DFT results

According to r2SCAN+rVV10, GaZrSe in P4/nmm has a magnetic moment of 0.00 μB per formula unit.

At the DFT-r2SCAN level, Bi4RuNb11O36 in P-1 shows a net magnetic moment of 0.00 μB per formula unit.